First-principles data

TlBrF2 (C2/m)
functional: r2SCAN+rVV10
mean electron effective mass: 0.39 electron masses

bismuth oxysulfide (C2/c)
functional: r2SCAN shifted to the HSE06 gap+SOC
refractive index at long wavelengths: 2.93
electronic permittivity: 8.60
refractive index at 589 nm: 3.64
birefringence at long wavelengths: 0.450
birefringence at 589 nm: 1.073
onset of direct absorption at 1 per μm: 1.92 eV

ScPt5Al2 (I4/mmm)
functional: r²SCAN
states at the Fermi level: 0.18 per eV per atom

γ-tellurium dioxide, at 600 K
functional: r²SCAN
cubic forces at classical thermal displacements percent of harmonic: 21
four phonon percent of heat carrying phonons scattering: 19
tunnelling percent of conductivity: 26

TaPd8 (I4/mmm)
functional: AM05
density of states within about 0.2 eV of the Fermi level: 0.784 states/eV per atom

GaN/Al0.7Ca0.3O1.35 interface
functional: dielectric-dependent PBE0
remark: a learned potential made the glass
calculated insulator gap: 6.87 eV

tetragonal CsPb2Br5 (I4/mcm)
functional: revPBE+D3
formation energy: -1.20 eV per atom

Co4Al (I4/m)
functional: r2SCAN+SOC
spin magnetisation: 1.34 T

cubic inverse perovskite Ba3SnN
functional: r2SCAN+rVV10
field gradient Vzz (Ba): -24.9 ×10²¹ V/m²
field gradient's asymmetry (Ba): 0.00
quadrupole coupling size (Ba): 142 MHz
highest NQR line (Ba): 71.0 MHz
field gradient Vzz (Sn): 0.00 ×10²¹ V/m²
field gradient Vzz (N): 0.00 ×10²¹ V/m²

VCr3 (Immm)
functional: r²SCAN
formation energy: 0.03 eV per atom

K2PaTe3 (C2/m)
functional: r2SCAN+rVV10 shifted to the HSE06 gap
refractive index at long wavelengths: 2.23
electronic permittivity: 4.96
refractive index at 589 nm: 2.35
birefringence at long wavelengths: 0.104
birefringence at 589 nm: 0.137
onset of direct absorption at 1 per μm: 3.01 eV

NiRuZnGa (Pmmm)
functional: r²SCAN
shear modulus: 93.2 GPa
Young's modulus: 241 GPa
Poisson ratio: 0.30
density: 9.68 g/cm³
hydrostatic bulk modulus: 196 GPa
universal anisotropy index: 0.72

Zr3NbS8 (R-3m), neutral S vacancy (next to 1 Nb and 2 Zr), 24-atom cell, from the pure elements
functional: PET-OMat-S (machine-learned potential)
remark: doubtful: it includes the strain energy of another functional's geometry
formation energy: 2.88 eV

Y2MnSnO6 (R3), at 300 K
functional: r2SCAN+U
median free path (heat carriers): 57 nm
median speed (heat carriers): 3.0 km/s
median lifetime (heat carriers): 15 ps

Mg3Cu2Al7 (R-3m)
functional: r²SCAN
colour CIELAB (L*): 92
colour CIELAB (a*): -1
colour CIELAB (b*): -1
colour CIELAB (C*): 1

Ti2FeNiBi2 (I-42d)
functional: r²SCAN
energy above hull: 46 meV/atom
cohesive energy: 4.08 eV/atom
density: 9.43 g/cm³
formation energy with spin-orbit coupling: -0.161 eV/atom

RbNb2PSe10 (Pc)
functional: r2SCAN+rVV10 shifted to the HSE06 gap
refractive index at long wavelengths: 2.70
electronic permittivity: 7.28
refractive index at 589 nm: 2.97
birefringence at long wavelengths: 0.248
birefringence at 589 nm: 0.349
onset of direct absorption at 1 per μm: 1.82 eV

Ba2AgMg (Amm2)
functional: r²SCAN
lowest optical phonon at the zone centre (negative if imaginary): 47.94 cm⁻¹

VTe3 (P2_1/m)
functional: r2SCAN+rVV10
log moment slope with log volume: 0.48
hydrostatic bulk modulus: 20.0 GPa

tetragonal AgAlSe2(103)/tetragonal AgInSe2(103) stack
functional: r2SCAN+rVV10
remark: not checked against measurements
valence offset (film less substrate): -0.34 eV
conduction offset (film less substrate): 1.08 eV

Ba2Pd(PO4)2 (C2/m), at 600 K
functional: r²SCAN
cubic forces at classical thermal displacements percent of harmonic: 20
four phonon percent of heat carrying phonons scattering: 19
tunnelling percent of conductivity: 14

YCrSeO6 (P-31c)
functional: r2SCAN+U
formation energy: -2.17 eV per atom

Cu3MnS4 (P-43m)
functional: r²SCAN
largest spin moment within a sphere: 2.29 μB

SrPt2Zn3 (P6/mmm)
functional: mBEEF
formation energy: -0.65 eV per atom